[r2SCAN+U] monoclinic F7 Ni1 Sr2 in P2₁/c, No. 14: electric field gradient (EFG) V_zz at nickel nuclei = -12.2 ×10²¹ V/m², electric field gradient asymmetry η at the nickel nucleus = 0.35, Ni quadrupolar coupling constant C_Q (absolute value) = 47.6 MHz, highest pure quadrupole resonance frequency of nickel = 24.3 MHz
[r²SCAN] triclinic C1 Cr6 N1 in P1̄, No. 2: electric field gradient (EFG) V_zz at carbon nuclei = 0.80 ×10²¹ V/m², electric field gradient asymmetry η at the carbon nucleus = 0.51, electric field gradient (EFG) V_zz at nitrogen nuclei = 1.65 ×10²¹ V/m², electric field gradient asymmetry η at the nitrogen nucleus = 0.92, N quadrupolar coupling constant C_Q (absolute value) = 0.818 MHz, highest pure quadrupole resonance frequency of nitrogen = 0.802 MHz
[r²SCAN] PdCrIrO6 in P-31c: electric field gradient (EFG) V_zz at chromium nuclei = 0.47 ×10²¹ V/m², electric field gradient asymmetry η at the chromium nucleus = 0.00, Cr quadrupolar coupling constant C_Q (absolute value) = 1.70 MHz, highest pure quadrupole resonance frequency of chromium = 0.848 MHz, electric field gradient (EFG) V_zz at oxygen nuclei = 9.28 ×10²¹ V/m², electric field gradient asymmetry η at the oxygen nucleus = 0.92
[r2SCAN+rVV10] Cs4KNaSb2 in P-6m2: electric field gradient (EFG) V_zz at potassium nuclei = 4.42 ×10²¹ V/m², electric field gradient asymmetry η at the potassium nucleus = 0.00, K quadrupolar coupling constant C_Q (absolute value) = 6.44 MHz, highest pure quadrupole resonance frequency of potassium = 3.22 MHz, electric field gradient (EFG) V_zz at sodium nuclei = 1.47 ×10²¹ V/m², electric field gradient asymmetry η at the sodium nucleus = 0.00
[r²SCAN] monoclinic Au5 Pd5 Sc2 in C2/m, No. 12: electric field gradient (EFG) V_zz at scandium nuclei = 0.69 ×10²¹ V/m², electric field gradient asymmetry η at the scandium nucleus = 0.52, Sc quadrupolar coupling constant C_Q (absolute value) = 3.67 MHz, highest pure quadrupole resonance frequency of scandium = 0.764 MHz
[r²SCAN] orthorhombic Mn1 N4 Sr1 Zr2 in Cmcm, No. 63: electric field gradient (EFG) V_zz at strontium nuclei = -5.38 ×10²¹ V/m², electric field gradient asymmetry η at the strontium nucleus = 0.08, Sr quadrupolar coupling constant C_Q (absolute value) = 39.7 MHz, highest pure quadrupole resonance frequency of strontium = 6.61 MHz, electric field gradient (EFG) V_zz at manganese nuclei = 2.36 ×10²¹ V/m², electric field gradient asymmetry η at the manganese nucleus = 0.97
[r²SCAN] orthorhombic Ag2 Al1 Au3 in Cmmm, No. 65: electric field gradient (EFG) V_zz at aluminum nuclei = 0.23 ×10²¹ V/m², electric field gradient asymmetry η at the aluminum nucleus = 0.97, Al quadrupolar coupling constant C_Q (absolute value) = 0.816 MHz, highest pure quadrupole resonance frequency of aluminum = 0.217 MHz
[r²SCAN] orthorhombic Er1 Ni1 Si3 in Cmmm, No. 65: electric field gradient (EFG) V_zz at nickel nuclei = -2.34 ×10²¹ V/m², electric field gradient asymmetry η at the nickel nucleus = 0.14, Ni quadrupolar coupling constant C_Q (absolute value) = 9.16 MHz, highest pure quadrupole resonance frequency of nickel = 4.59 MHz